First-principles data

- cubic AgMn$_{2}$Se$_{4}$ (space group Fd$\bar{3}$m): DFT (r2SCAN) density of states at the Fermi level 0.38 per eV per atom
- Hg$_{x}$Zn$_{1-x}$Se (x = 0.1875)/GaAs$_{1-x}$P$_{x}$ (x = 0.375) heterostructure on GaAs(110): HSE06+SOC (remark: this method failed a lab check: barrier for electrons) conduction-band edge of GaAs$_{0.625}$P$_{0.375}$ above that of Hg$_{0.1875}$Zn$_{0.8125}$Se 0.375 eV
- orthorhombic NiFeO(PO$_{4}$) (space group Pnma): r²SCAN+U RMS atomic displacement (Ni, a axis, 298 K) 0.075 Å, b-axis RMS displacement of Ni at 298 K 0.065 Å, u$_{rms}$ of Ni along c at 298 K 0.067 Å, RMS atomic displacement (Fe, a axis, 298 K) 0.068 Å, b-axis RMS displacement of Fe at 298 K 0.062 Å, u$_{rms}$ of Fe along c at 298 K 0.080 Å
- hexagonal Zr$_{6}$CoSn$_{2}$ (space group P$\bar{6}$2m): DFT (r2SCAN) (remark: metallic, and in good metals electrons carry most of the heat) ratio of bulk modulus to shear modulus 1.94, longitudinal speed of sound 5.18 km/s, transverse acoustic velocity 2.87 km/s, average sound velocity 3.19 km/s, Debye temperature θ$_{D}$ 342 K, κ$_{L}$,min 0.79 W/(m K)
- triclinic C$_{12}$H$_{18}$O$_{4}$ (space group P$\bar{1}$): r²SCAN+rVV10 shifted to the HSE06 gap direct absorption edge (α = 1 μm⁻¹) 6.53 eV, theoretical energy difference ΔE (absorption onset minus band gap) 0.03 eV, direct absorption edge (α = 10 μm⁻¹) 6.95 eV, direct-transition absorption coefficient α(589 nm) 0.00 per μm, photovoltaic efficiency limit of a 0.5 μm film from direct optical transitions 0.0 %
- Sr2NiWO6 (space group I4/m), (001) surface, ending in NiWO4 over Sr2O2, from the bulk band edges: r²SCAN+U surface ionization energy 6.38 eV
- monoclinic CsAtBr$_{4}$ (space group C2/c): r²SCAN+rVV10 shifted to the HSE06 gap direct absorption edge (α = 1 μm⁻¹) 3.13 eV, theoretical energy difference ΔE (absorption onset minus band gap) 0.26 eV, direct absorption edge (α = 10 μm⁻¹) 3.58 eV, direct-transition absorption coefficient α(589 nm) 0.00 per μm, photovoltaic efficiency limit of a 0.5 μm film from direct optical transitions 3.3 %
- β-gallium oxide, molybdenum substituting for gallium: DFT (r2SCAN) ε(3+/2+) − E$_{v}$ 0.68 eV, ε(2+/+) − E$_{v}$ 1.41 eV, ε(+/0) − E$_{v}$ 2.39 eV
- cubic RhCo$_{7}$ (space group Fm$\bar{3}$m): BEEF-vdW magnetic moment 1.59 μB per atom
- orthorhombic oxygen (space group Cmcm), at 6 GPa: HSE06+D3 theoretical E$_{g}$ (direct) 1.982 eV
- Cu4AgAu3 (space group I4/mmm): DFT (r2SCAN) G 32.7 GPa, elastic modulus 91.3 GPa, transverse contraction ratio 0.40, ρ$_{calc}$ 13.7 g/cc, bulk modulus of elasticity 149 GPa, universal anisotropy 4.3
- cubic Cs$_{2}$CaGeBr$_{6}$ (space group Fm$\bar{3}$m): r²SCAN+rVV10 number of electrons in occupied 5p states per Cs atom 6.0, band center ε_5p − E$_{VBM}$ of occupied Cs states -7.17 eV, number of electrons in occupied 4s states per Ge atom 2.0, band center ε_4s − E$_{VBM}$ of occupied Ge states -5.71 eV, number of electrons in occupied 4p states per Ge atom 1.6, number of electrons in occupied 4p states per Br atom 5.6